Simulation summary

As2CsMg4Sb in No. 123 was studied in r2SCAN+rVV10, where its average Bader volume per Cs atom equals 40.7 Å^3, its average Bader volume per Mg atom equals 7.3 Å^3, its average Bader volume per Sb atom equals 54.4 Å^3 and its average Bader volume per As atom equals 51.3 Å^3.